First-principles data

With r2SCAN, we obtain for CuAu4Zn2Al [R-3m] a per-atom electron population of the occupied Cu(3d) states of 9.8, a barycentre of the filled part of the Cu 3d band referenced to the Fermi energy of -2.62 eV, a per-atom electron population of the occupied Au(5d) states of 9.7, a barycentre of the filled part of the Au 5d band referenced to the Fermi energy of -5.35 eV, a per-atom electron population of the occupied Zn(3d) states of 10 and a barycentre of the filled part of the Zn 3d band referenced to the Fermi energy of -7.98 eV. With r²SCAN+rVV10, we obtain for Na2Ba5Br12 [C2/m] a per-atom electron population of the occupied Ba(5p) states of 6.0, a centre of gravity of the occupied Ba 5p states with respect to the top of the valence band of -11.57 eV, a per-atom electron population of the occupied Br(4p) states of 5.8 and a centre of gravity of the occupied Br 4p states with respect to the top of the valence band of -1.40 eV.